- BiMn2OsO8 (bismuth manganese osmium oxide) (Cmmm, orthorhombic): r2SCAN+U Mn-projected spin moment magnitude from a calculation with spin-orbit coupling 3.50 Bohr magnetons, Os-projected spin moment magnitude from a calculation with spin-orbit coupling 0.30 Bohr magnetons
- NaOs2Br8 (P-1): r2SCAN+rVV10 Os-projected spin moment magnitude from a calculation with spin-orbit coupling 0.25 Bohr magnetons